DFT results

With optB86b-vdW, we obtain for AsTeSe [Pm] a unit cell volume (6 atoms) of 176.5 Å³. With r²SCAN, we obtain for the calcium cobalt carbide Ca3CoC4 [C2/m] a cell volume (Z = 2) of 242.9 Å³ and a volume per atom of 15.18 Å³. With r²SCAN+rVV10, we obtain for LiY2ZrON3 [R3m] a volume of the conventional unit cell (hexagonal axes, Z = 3) of 319.2 Å³. With GGA-PBEsol, we obtain for the gallium aluminum nitride GaAlN2 [R-3m] a unit cell volume (hexagonal axes) of 106.3 Å³ and a number of formula units Z of 3. With MACE-MPA-0+D3(BJ) (machine-learned potential), we obtain for rhombohedral molybdenum disulfide a conventional cell volume (hexagonal axes) of 157.6 Å³ and a number of formula units Z of 3. Calculations on the rubidium chromium fluoride Rb2CrF4 [Cmce] with r²SCAN+U yield a cell volume of 504.6 Å³, a number of formula units Z of 4 and a volume per atom of 18.02 Å³. Calculations on In4NP2As [Pm] with GGA-PBEsol yield a unit-cell volume of 185.1 Å³, a number of atoms in the cell of 8 and a volume per atom of 23.14 Å³. With rev-vdW-DF2, we obtain for MoO3 (molybdenum trioxide) [Cmcm] a conventional cell volume (Z = 4) of 203.6 Å³. Calculations on Ba4Hg2As3P [Cm] with GGA-PBEsol yield a cell volume of 617.9 Å³ and a number of formula units Z of 2. Calculations on Zr3AuN [Pm-3m] with optB86b-vdW yield a volume of the conventional unit cell of 87.18 Å³ and a number of formula units Z of 1. With r²SCAN, we obtain for the Ni-Pd compound NiPd2 [I4/mmm] a cell volume (Z = 2) of 81.72 Å³. Calculations on Y2S3 (yttrium sulfide) [C2/c] with r²SCAN+SOC yield a unit cell volume (20 atoms) of 517.4 Å³ and a volume per atom of 25.87 Å³. Calculations on the Ca-Ni-Ga compound Ca3Ni2Ga4 [C2/m] with r²SCAN yield a cell volume V (18 atoms) of 363.6 Å³ and a volume per atom of 20.20 Å³. Calculations on the Hf-Zn-Ga compound Hf2ZnGa5 [Cmmm] with HSE yield a volume of the conventional unit cell (Z = 2) of 272.6 Å³ and a volume per atom of 17.04 Å³. Calculations on GeSb2Te4 [R3m] with r²SCAN+rVV10 yield a unit-cell volume (hexagonal axes, 21 atoms) of 662.0 Å³ and a volume per atom of 31.52 Å³. Calculations on Ge7Si5 [P3m1] with r²SCAN yield a conventional cell volume of 258.7 Å³ and a number of formula units Z of 1. With r²SCAN, we obtain for Ga(SeH)Se [Pna21] a unit-cell volume of 361.8 Å³ and a number of atoms in the cell of 16. Calculations on the cesium lithium antimonide Cs5LiSb2 [P63/mmc] with r²SCAN+rVV10 yield a unit cell volume of 792.2 Å³ and a number of atoms in the cell of 16. With HISS, we obtain for the Mn-Pd-Ni compound MnPdNi4 [F-43m] (remark: doubtful) a unit-cell volume of 300.2 Å³ and a number of formula units Z of 4. With r²SCAN, we obtain for Zr2TiN2 [C2/m] a unit cell volume of 269.9 Å³, a number of atoms in the cell of 20 and a volume per atom of 13.49 Å³. Calculations on the tantalum nitride Ta4N [Pm-3m] with r²SCAN yield a conventional cell volume of 78.29 Å³ and a number of atoms in the cell of 5. With r²SCAN+rVV10, we obtain for the platinum molybdenum sulfide PtMoS4 [C2/m] a unit cell volume (Z = 2) of 225.9 Å³. With PET-OMAD-S (machine-learned potential), we obtain for the Y-Zr-Zn compound Y2ZrZn3 [P-3m1] a conventional cell volume of 121.6 Å³ and a number of formula units Z of 1. Calculations on KSbSe2 [C2/c] with BEEF-vdW yield a unit cell volume of 571.3 Å³, a number of atoms in the cell of 16 and a volume per atom of 35.70 Å³. Calculations on Rb3CrO4 [P21] with r²SCAN+U yield a volume of the unit cell of 320.0 Å³ and a number of atoms in the cell of 16. Calculations on Pb2ClF5 [I4mm] with HSE yield a volume of the unit cell (16 atoms) of 394.5 Å³. With GGA-PBE, we obtain for the hafnium nickel germanide HfNiGe5 [P4/mmm] a volume of the conventional unit cell of 124.1 Å³ and a number of atoms in the cell of 7. Calculations on the cadmium zinc sulfide CdZnS2 [Ima2] with MACE-MPA-0 (machine-learned potential) yield a volume of the unit cell of 739.0 Å³ and a number of formula units Z of 8. With AM05, we obtain for the aluminum platinum sulfide AlPtS2 [R-3m] a unit cell volume (hexagonal axes) of 209.4 Å³ and a number of atoms in the cell of 12. Calculations on Na2ThBr3Cl3 [P31m] with vdW-DF2 yield a unit-cell volume (9 atoms) of 290.0 Å³. With r²SCAN+rVV10, we obtain for Ba3TiSi2O9 [C2/c] a unit-cell volume (Z = 4) of 1050 Å³ and a volume per atom of 17.50 Å³. With r²SCAN+rVV10, we obtain for La2O(CO3)2 [P42/m] a volume of the unit cell (22 atoms) of 391.6 Å³ and a volume per atom of 17.80 Å³.